With AM05, we obtain for SnV2GeH2 (space group Pmm2, orthorhombic) a volume of the conventional unit cell of 68.46 Å³ and a number of formula units Z of 1.
Calculations on La4Ti2N4TeS3 (space group Amm2) with DFT-PBEsol yield a volume of the conventional unit cell (28 atoms) of 507.8 Å³.
With DFT-HSE06, we obtain for Mn3GeO8 (space group Pmmm, orthorhombic) a volume of the conventional unit cell (Z = 1) of 109.8 Å³ and a volume per atom of 9.150 Å³.
With DFT-PBEsol, we obtain for NbNaO3 (space group P4mm, tetragonal) a volume of the conventional unit cell of 61.79 Å³ and a number of formula units Z of 1.
Calculations on ordered ZnTe0.8Se0.2 (space group P3m1, trigonal) with r2SCAN+rVV10 yield a volume of the conventional unit cell of 539.6 Å³, a number of atoms in the cell of 20 and a volume per atom of 26.98 Å³.
Calculations on PdNi2B (space group Cmcm) with DFT-r2SCAN yield a volume of the conventional unit cell of 164.6 Å³ and a number of atoms in the cell of 16.
Calculations on ordered Hf0.5Ti0.5O2 (space group F-43m, cubic) with DFT-PBE yield a volume of the conventional unit cell of 658.5 Å³ and a number of atoms in the cell of 24.
Calculations on Cu2SiTe3 (space group Cc, monoclinic) with r2SCAN+rVV10 yield a volume of the conventional unit cell of 614.4 Å³, a number of formula units Z of 4 and a volume per atom of 25.60 Å³.
Calculations on ordered Ga0.875Al0.125Se (space group P3m1, trigonal) with r2SCAN+D3(BJ) yield a volume of the conventional unit cell (16 atoms) of 393.4 Å³.
With r2SCAN+SOC, we obtain for SnTaBa2O6 (space group P4/mmm, tetragonal) a volume of the conventional unit cell (Z = 1) of 145.0 Å³.
With DFT (LDA), we obtain for Pb2CdTe3 (space group P-3m1) a volume of the conventional unit cell (Z = 1) of 180.1 Å³.
With vdW-DF3-opt2, we obtain for Nb5VN3 (space group Cm, monoclinic) a volume of the conventional unit cell of 232.2 Å³ and a number of formula units Z of 2.
With DFT-PBEsol, we obtain for Li2Sn4Sb3 (space group R-3m) a volume of the conventional unit cell (hexagonal axes) of 674.7 Å³, a number of atoms in the cell of 27 and a volume per atom of 24.99 Å³.
With DFT-r2SCAN, we obtain for Zr2AgAuHg4 (space group Amm2) a volume of the conventional unit cell of 324.5 Å³ and a number of atoms in the cell of 16.
Calculations on Pt3Zr5 (space group P63/mcm, hexagonal) with DFT-r2SCAN yield a volume of the conventional unit cell (16 atoms) of 318.2 Å³.
With DFT-r2SCAN, we obtain for V3B4 (space group Immm, orthorhombic) a volume of the conventional unit cell (Z = 2) of 118.2 Å³.
Calculations on Hg4MgS4Se (space group Imm2, orthorhombic) with vdW-DF3-opt2 yield a volume of the conventional unit cell of 519.8 Å³ and a number of formula units Z of 2.
With optB86b-vdW, we obtain for 1:2 ordered perovskite Ta2MgBa3O9 a volume of the conventional unit cell of 205.5 Å³ and a number of atoms in the cell of 15.
Calculations on InSb (space group P42/mnm, tetragonal) with DFT-HSE06 yield a volume of the conventional unit cell (Z = 4) of 296.3 Å³ and a volume per atom of 37.04 Å³.
With DFT-r2SCAN, we obtain for V2ThO6 (space group P4/mmm, tetragonal) a volume of the conventional unit cell (Z = 1) of 108.6 Å³.
With r2SCAN+rVV10, we obtain for CrGaGeS5 (space group P3m1, trigonal) a volume of the conventional unit cell of 148.8 Å³ and a number of formula units Z of 1.
With r2SCAN+rVV10, we obtain for CuPd6As (space group I4/mmm, tetragonal) a volume of the conventional unit cell (Z = 2) of 228.7 Å³ and a volume per atom of 14.29 Å³.
With DFT-r2SCAN, we obtain for TlPtK (space group Pnma, orthorhombic) a volume of the conventional unit cell of 313.4 Å³ and a number of formula units Z of 4.
Calculations on alpha-GeSe (space group Pnma) with DFT-HSE06 yield a volume of the conventional unit cell (Z = 4) of 193.0 Å³.
Calculations on Au (space group Fm-3m) with CHGNet 0.3.0 (machine-learned potential) yield a volume of the conventional unit cell of 72.60 Å³, a number of atoms in the cell of 4 and a volume per atom of 18.15 Å³.
Calculations on Rb3ClBr2 (space group P-3m1, trigonal) with DFT-HSE06 yield a volume of the conventional unit cell of 243.1 Å³ and a number of atoms in the cell of 6.
With DFT-r2SCAN, we obtain for Sr2Zn3In4Al (space group P-4m2) a volume of the conventional unit cell (Z = 1) of 240.0 Å³.
Calculations on ReLaO2N (space group Pnma, orthorhombic) with DFT-r2SCAN yield a volume of the conventional unit cell (Z = 4) of 251.8 Å³ and a volume per atom of 12.59 Å³.
With DFT-r2SCAN, we obtain for Zn4Mg3Ca2 (space group C2/m, monoclinic) a volume of the conventional unit cell of 395.5 Å³ and a number of formula units Z of 2.
Calculations on elpasolite InNaK2F6 with DFT-PBEsol yield a volume of the conventional unit cell of 631.3 Å³ and a number of formula units Z of 4.
With DFT-r2SCAN, we obtain for IrCa3O6 (space group R-3, rhombohedral) a volume of the conventional unit cell (hexagonal axes) of 828.6 Å³ and a number of formula units Z of 6.
Calculations on CdGeI4 (space group P2/m, monoclinic) with vdW-DF3-opt2 yield a volume of the conventional unit cell of 213.9 Å³, a number of atoms in the cell of 6 and a volume per atom of 35.66 Å³.